DFT results

We ran AMSET without the carriers' screening of phonons (r²SCAN's bands fitted to HSE06's, with spin-orbit coupling) on Bi$_{3}$InS$_{6}$ [No. 160] and found that its fraction of hole scattering due to polar phonons in the pure crystal at 600 K is 92 %, its AMSET peak σS² along the most favorable axis divided by σS² along the least favorable axis at equal p-type doping and 600 K is 4.1, its AMSET best-axis power factor S²σ at optimal hole doping at 600 K is 2.9 μW/(cm K²), its AMSET electrical conductivity at 600 K for a hole concentration of 10¹⁹ cm⁻³ is 11 S/cm and its hole mobility at p = 10¹⁹ cm⁻³ and 600 K (AMSET) is 7 cm²/Vs.